Calculated properties

orthorhombic Cr2NiB2 in Immm
functional: DFT-r2SCAN
shear modulus: 175 GPa
Young's modulus: 414 GPa
Poisson ratio: 0.18
density: 6.74 g/cm³
hydrostatic bulk modulus: 212 GPa
universal anisotropy index: 0.44

trigonal LiMnVF6 in P321
functional: r²SCAN+U
shear modulus: 28 GPa
Young's modulus: 75 GPa

CrMnAl24 in C2/m
functional: DFT-r2SCAN
shear modulus: 66.1 GPa
Young's modulus: 156 GPa
Poisson ratio: 0.18
density: 3.02 g/cm³
hydrostatic bulk modulus: 81.6 GPa
universal anisotropy index: 0.03

U4FeGa12 in Im-3m
functional: DFT-r2SCAN
shear modulus: 68.4 GPa
Young's modulus: 165 GPa
Poisson ratio: 0.21
density: 9.71 g/cm³
hydrostatic bulk modulus: 94.6 GPa
universal anisotropy index: 0.02

Sc3AlO6 in Ia-3
functional: DFT-r2SCAN
shear modulus: 94 GPa
Young's modulus: 242 GPa

PrNiF6 in P-1
functional: r²SCAN+U
shear modulus: 38 GPa
Young's modulus: 100 GPa

cubic Be49C17N10 in F-43m
functional: DFT-r2SCAN
shear modulus: 221 GPa
Young's modulus: 491 GPa

Rb6In23Sb17 in P3
functional: r²SCAN+rVV10
shear modulus: 15 GPa
Young's modulus: 40 GPa

orthorhombic LaWN3 (lanthanum tungsten nitride) in Ama2
functional: DFT-r2SCAN
shear modulus: 54.4 GPa
Young's modulus: 136 GPa
Poisson ratio: 0.25
density: 7.29 g/cm³
hydrostatic bulk modulus: 80.8 GPa
universal anisotropy index: 2.4

cubic Mo3FeNi2C in Fd-3m
functional: DFT-r2SCAN
shear modulus: 115 GPa
Young's modulus: 298 GPa

tetragonal Sc2MgAu2 in P4/mbm
functional: DFT-r2SCAN
shear modulus: 30.4 GPa
Young's modulus: 82.4 GPa
Poisson ratio: 0.36
density: 8.29 g/cm³
hydrostatic bulk modulus: 95.3 GPa
universal anisotropy index: 0.17

orthorhombic AuSnSb2 in Cmmm
functional: r²SCAN+rVV10
shear modulus: 24.7 GPa
Young's modulus: 66.5 GPa
Poisson ratio: 0.34
density: 9.14 g/cm³
hydrostatic bulk modulus: 71.2 GPa
universal anisotropy index: 5.0

tetragonal ThOs4B4 in P42/n
functional: DFT-r2SCAN
shear modulus: 137 GPa
Young's modulus: 355 GPa

monoclinic Ti2VO5 in C2/c
functional: r²SCAN+U
shear modulus: 86 GPa
Young's modulus: 223 GPa

trigonal CuTaNbS4 in P3m1
functional: r²SCAN+rVV10
shear modulus: 34.6 GPa
Young's modulus: 89.4 GPa
Poisson ratio: 0.29
density: 6.25 g/cm³
hydrostatic bulk modulus: 64.8 GPa

monoclinic BaB2S4 in Cc
functional: r²SCAN+rVV10
shear modulus: 20 GPa
Young's modulus: 50 GPa

monoclinic Cu2ZnSiSeS3 in Cm
functional: DFT-r2SCAN
shear modulus: 36.5 GPa
Young's modulus: 95.6 GPa
Poisson ratio: 0.31
density: 4.41 g/cm³
hydrostatic bulk modulus: 83.7 GPa
universal anisotropy index: 0.74

orthorhombic FeOF (iron oxyfluoride) in Pmc21
functional: r²SCAN+U
shear modulus: 32 GPa
Young's modulus: 81 GPa

hexagonal Pt2Sn3 in P63/mmc
functional: DFT-r2SCAN
shear modulus: 35.3 GPa
Young's modulus: 96.4 GPa
Poisson ratio: 0.37
density: 11.5 g/cm³
hydrostatic bulk modulus: 119 GPa
universal anisotropy index: 0.48

Hf2Ni in I4/mcm
functional: DFT-r2SCAN
shear modulus: 23.7 GPa
Young's modulus: 67.3 GPa
Poisson ratio: 0.42
density: 13 g/cm³
hydrostatic bulk modulus: 137 GPa
universal anisotropy index: 1.5

ZrRh2Si2 in P21/m
functional: DFT-r2SCAN
shear modulus: 68.0 GPa
Young's modulus: 183 GPa
Poisson ratio: 0.35
density: 7.63 g/cm³
hydrostatic bulk modulus: 199 GPa
universal anisotropy index: 0.56

tetragonal Ca3SnSe4 in P4/mmm
functional: r²SCAN+rVV10
shear modulus: 34 GPa
Young's modulus: 83 GPa

hexagonal LiRaAs in P63/mmc
functional: r²SCAN+rVV10
shear modulus: 27.3 GPa
Young's modulus: 65.8 GPa
Poisson ratio: 0.20
density: 5.88 g/cm³
hydrostatic bulk modulus: 37.0 GPa
universal anisotropy index: 0.08

Zr3NiPt2ZnIn2 in Amm2
functional: DFT-r2SCAN
shear modulus: 69.6 GPa
Young's modulus: 180 GPa
Poisson ratio: 0.30
density: 10.3 g/cm³
hydrostatic bulk modulus: 147 GPa
universal anisotropy index: 0.22